Computed values

At the DFT (LDA) level, half-Heusler TiRhBi shows a Hill shear modulus of 46.07 GPa, a Hill Young's modulus EH of 125.3 GPa, a single-crystal elastic constant C11 of 212.9 GPa, a single-crystal elastic constant C12 of 117.9 GPa and a single-crystal elastic constant C44 of 45.13 GPa.

According to r2SCAN+rVV10, amorphous Hf23.8Mg6.6Al6.2O63.4 (remark: a learned potential made the glass; this method failed its lab check; its conductivities tend to be low) has an Allen–Feldman κ at 100 K of 0.379 W/(m K), an Allen–Feldman κ at 150 K of 0.543 W/(m K), an Allen–Feldman κ at 200 K of 0.672 W/(m K), an Allen–Feldman κ at 250 K of 0.768 W/(m K), an Allen–Feldman κ at 400 K of 0.923 W/(m K) and an Allen–Feldman κ at 500 K of 0.972 W/(m K).

At the DFT-PBEsol level, La6InAgZn4 (I4/mmm) (+2.4% axial strain in the [001] direction) shows an electronic density of states near the Fermi level (within about 0.4 eV) of 0.962 states/eV per atom, a strain-induced change in total energy of 1.362 meV/atom and a uniaxial stress (tension positive) of 0.702 GPa.

At the DFT-r2SCAN level, YTi2Pt2 (I4/mmm) shows a real relative permittivity (n² − k²) at 633 nm of 3.0 and an imaginary part of the relative permittivity at 633 nm of 20.

At the DFT-r2SCAN level, Sr2ZnSi (P21/m) shows a Zn 3d orbital occupancy per atom of 10, a DOS-weighted average of E − EF over occupied Zn 3d states of -7.29 eV, a Si 3p orbital occupancy per atom of 4.3 and a DOS-weighted average of E − EF over occupied Si 3p states of -1.56 eV.

According to DFT-r2SCAN, BaB2S4 (Cc) (T/K = 300) has a phonon frequency below which 50% of the heat is carried of 38 cm^-1 and a phonon frequency below which 90% of the heat is carried of 334 cm^-1.

According to DFT-HSE06, Sr5CaSi2O10 (C2/c) has a computed minimum direct band gap of 5.46 eV, a ρ of 4.42 g cm⁻³ and an energy above the convex hull of competing phases of 25 meV/atom.

According to AM05, La3YO (Pm-3m) (at 0.5 GPa) has a lowest ω_opt(Γ) (< 0 if imaginary) of 92.53 cm^-1.